Within PET-OMat-S (machine-learned potential), Al5As4Sb (space group R3m) is found to have a volume of the conventional unit cell (hexagonal axes) of 744.1 Å³ and a number of formula units Z of 3.